crystal; symmetry; method; remark; net magnetic moment [μB/formula unit]
BiScTe2; R-3m, no. 166; r2SCAN+rVV10; -; 0.00
CoPd2Pt; I-4m2, no. 119; HSEsol; another spin order may be lower; 3.15
Cs2CaMgF6; Pm-3m; r2SCAN+rVV10; -; 0.00
ScIn3S6; R3; r2SCAN+rVV10; -; 0.00
magnesiochromite (magnesium chromite); -; HSE; not the ground state; 6.00
In2PtSe5; R-3m, no. 166; r2SCAN+rVV10; -; 0.00
In3N5Y2; R3m, no. 160; r²SCAN; -; 0.00
Fe7Pt; Pmmm, no. 47; HSE; another spin order may be lower; 20.68
Au10NbV; C2/m, no. 12; r²SCAN; not the ground state; 1.33
Ba3Ca2Eu3Mg4; I4/mmm, no. 139; rVV10+U; not the ground state; 22.07
V3Si (trivanadium silicide); P42/n, no. 86; r²SCAN; -; 0.00
Fe4ScSi2; P42/mnm, no. 136; GGA-PBEsol; another spin order may be lower; 3.42
Sc3CrN4; Pm-3m; GGA-PBE; -; 0.00
FeSbZr; P63mc, no. 186; r²SCAN; other calculations of this phase find no net moment; 1.55
Li2ZnSiTeSe3; Pmn21; r2SCAN+rVV10; -; 0.00
Ba4O11Sr2Ta2; Cm, no. 8; HSE; -; 0.00
Co3GeTa2; P63/mmc, no. 194; r²SCAN; -; 0.00
InGa2AlSb4; I-42m; r2SCAN+rVV10; -; 0.00
Ag3O5Rb11; C2/m, no. 12; r2SCAN+rVV10; -; 0.00
Ru2SiTi; Fm-3m, no. 225; r²SCAN; -; 0.00
CoFe6; I4/mmm, no. 139; GGA-PBEsol; -; 15.50
CoCr2MnO6; R3, no. 146; r2SCAN+U; -; 6.0
PPtSc; P-62m, no. 189; r²SCAN; -; 0.00
In3Ga4; Pbcm; r²SCAN; -; 0.00